Simulation summary

C26H32N2 (space group P-1) was studied in r2SCAN+rVV10, where its E(VB) − E(VB−1) equals 0.15 eV.

Within r2SCAN meta-GGA, FeOsTe4 (iron osmium telluride) (space group P2/m) is found to have an E(VB) − E(VB−1) of 0.57 eV.

Within r2SCAN+rVV10, Au2InAlTe4 (gold indium aluminum telluride) (space group I-4) is found to have an E(VB) − E(VB−1) of 0.00 eV.

Pb3CdCl8 (space group C222) was studied in r2SCAN+rVV10, where its E(VB) − E(VB−1) equals 0.75 eV.

Within r2SCAN meta-GGA, Rb2Cd3O4 (rubidium cadmium oxide) (space group C2/c) is found to have an E(VB) − E(VB−1) of 0.00 eV.

MgBa2B2S6 (space group R-3m) was studied in r2SCAN meta-GGA, where its E(VB) − E(VB−1) equals 0.35 eV.

ordered Cd0.5Zn0.5Se (space group I-42d) was studied in r2SCAN+rVV10, where its E(VB) − E(VB−1) equals 0.00 eV.

lithium orthotellurate (space group R-3) was studied in r2SCAN meta-GGA, where its E(VB) − E(VB−1) equals 0.03 eV.